Calculations on PtTe (R$\bar{3}$m) with r2SCAN+rVV10 yield a shear modulus G of 9.1 GPa, a Young's modulus of 25.7 GPa, a Poisson coefficient of 0.42, a density ρ of 11 g/cm³, a B of 47.8 GPa and a Ranganathan–Ostoja-Starzewski anisotropy index of 23.